First-principles data

## TiTa5 (P2_1/m), point defect W_Ti, 1 out of 4
r²SCAN results
N(E) within ~0.4 eV of E_F: 1.303 states/eV per atom

## 1T-TaS2/single-layer SnS2 junction
r2SCAN+rVV10 results
unrelaxed W_sep: 0.243 J m⁻²
interlayer spacing at the contact: 3.30 Å
work function Φ of the contact: 5.19 eV
vacuum-level shift ΔE_vac upon sheet adsorption: 0.0910 eV

## half-Heusler NbRuSb (F-43m), at 300 K
r²SCAN results
median mean free path of heat-carrying phonons: 68 nm
thermal-conductivity-weighted median phonon group velocity: 2.8 km/s
median phonon scattering time for heat-carrying modes: 18 ps

## CuSe2 (Pa-3)
r²SCAN results
unscreened free-carrier plasma energy ħω_p: 3.80 eV
lowest plasmon frequency: 20.30 eV
solar absorptance α_s (opaque): 56 %
fraction of daylight transmitted by a 10-nm-thick film: 45 %
average interband dielectric loss factor ε″ over the 800–2500 nm band: 14
measured: CuSe2 (phase not stated): plasma energy 5.4 eV (approximate, free-carrier part with interband transitions removed, reflectivity Drude-oscillator fit)

## Ca2Zn4B4ON (Cmmm), on the lattice of Ca2Co4B4ON
r²SCAN results
N(E) within ~0.4 eV of E_F: 0.198 states/eV per atom

## Ti2MnVPt4 (Cmmm)
AM05 results
remark: doubtful
N(E) within ~0.2 eV of E_F: 0.970 states/eV per atom
spin polarization near the Fermi level: -19.28 %
largest on-site spin moment: 3.318 μ_B

## A-type La2O3, Al_La-Si_La associate
PBE0 results
binding energy E_b (Al_La^{+1} + Si_La^{+1} ⇌ (Al_La–Si_La)^{+2}, positive = bound): 0.00 eV
binding energy E_b (Al_La^{0} + Si_La^{+1} ⇌ (Al_La–Si_La)^{+1}, positive = bound): -0.06 eV
binding energy E_b (Al_La^{0} + Si_La^{-1} ⇌ (Al_La–Si_La)^{-1}, positive = bound): 0.38 eV

## C6H14ClNO6 (P21)
r2SCAN+rVV10 results
hole effective mass perpendicular to the bc plane: 9.6 mₑ

## V2Mo2O11 (R-3m)
r2SCAN+rVV10 shifted to the HSE06 gap results
RI at 589 nm (polarization ⊥ c): 3.31
refractive index n in the crystallographic c direction at λ = 589 nm: 3.16

## P63/mmc Re(0001) on P212121 BaGeO3(001)
r2SCAN+rVV10 with HSE06 band edges results
remark: this method failed a lab check: a barrier's change between two metals on one substrate
n-type Schottky barrier: 0.208 eV
p-type Schottky barrier: 5.30 eV

## Hf2TiSiO8 (Cmm2), -3% (001) biaxial strain
GGA-PBEsol results
length of lattice vector a: 6.285 Å
lattice parameter b: 6.334 Å
cell length c: 6.167 Å
ρ: 7.588 g/cc
average nearest-neighbor distance: 1.868 Å
minimum first-shell distance around O: 1.791 Å

## wurtz-stannite Cu2ZnSiS4, point defect V_Si
HSE results
remark: further charges may be stable
transition level ε(+2/0) measured from the VBM: 0.58 eV
transition level ε(+2/0) measured down from the CBM: 2.09 eV
transition level ε(0/-1) measured from the VBM: 0.66 eV
transition level ε(0/-1) measured down from the CBM: 2.01 eV
transition level ε(-1/-2) measured from the VBM: 1.08 eV
transition level ε(-1/-2) measured down from the CBM: 1.59 eV